Q: What does r²SCAN give for ScZn<sub>4</sub> [I4/mmm]?
A: The width of hyperbolic range is 0.00 eV and the mean interband ε2 from 800 to 2500 nm is 26.

Q: What does r²SCAN give for CaCuIn<sub>6</sub> [P4/mmm]?
A: The width of hyperbolic range is 0.00 eV and the mean interband ε2 from 800 to 2500 nm is 50.

Q: What does r²SCAN give for PdCuIn<sub>4</sub> [I422]?
A: The width of hyperbolic range is 0.00 eV and the mean interband ε2 from 800 to 2500 nm is 39.

Task: estimate the r²SCAN result for MnFeRh<sub>6</sub> [P4/mmm].
Answer: width of hyperbolic range 0.00 eV and mean interband ε2 from 800 to 2500 nm 85

Q: What does r²SCAN give for Ca<sub>2</sub>Ag<sub>3</sub>Au<sub>2</sub> [C2/m]?
A: The width of hyperbolic range is 0.00 eV and the mean interband ε2 from 800 to 2500 nm is 32.

Q: What does r²SCAN give for Ca<sub>7</sub>Al<sub>13</sub> [P-3m1]?
A: The width of hyperbolic range is 0.00 eV and the mean interband ε2 from 800 to 2500 nm is 41.

Task: estimate the r²SCAN result for MgAg6Zn [P-6m2].
Answer: width of hyperbolic range 0.00 eV and mean interband ε2 from 800 to 2500 nm 24

Task: estimate the r²SCAN result for Mg<sub>5</sub>In<sub>4</sub>Ga [P4/mmm].
Answer: width of hyperbolic range 0.07 eV and mean interband ε2 from 800 to 2500 nm 19

Q: What does r²SCAN give for Gd<sub>2</sub>FeCo<sub>2</sub> [Immm]?
A: The width of hyperbolic range is 0.00 eV and the mean interband ε2 from 800 to 2500 nm is 36.

Q: What does r²SCAN give for SrCaCu2Zn2 [P-3m1]?
A: The width of hyperbolic range is 0.00 eV and the mean interband ε2 from 800 to 2500 nm is 23.

Task: estimate the r²SCAN result for BaCa<sub>2</sub>IrO<sub>5</sub> [Immm].
Answer: width of hyperbolic range 1.64 eV and mean interband ε2 from 800 to 2500 nm 0.48

Task: estimate the r²SCAN result for Ce<sub>2</sub>CoRu<sub>3</sub> [R-3m].
Answer: width of hyperbolic range 0.00 eV and mean interband ε2 from 800 to 2500 nm 69